| crystal | space group | system | functional | no-phonon line energy for electron trapping by the defect in charge state 0 [eV] | lattice relaxation energy for electron capture by the 0 charge state [eV] | average phonon energy for electron capture in charge state 0 [meV] | emission peak energy for radiative electron capture in charge state 0 [eV] | emission FWHM at 300 K for electron capture in charge state 0 [eV] |
|---|---|---|---|---|---|---|---|---|
| Hf3SiO8 | I-42m | N_{O} defect, site multiplicity 8, Wyckoff letter i, coordinates 0.2, 0.2, 0.42 | r2SCAN with HSE06 band edges | 4.39 | 1.46 | 58 | 2.93 | 0.76 |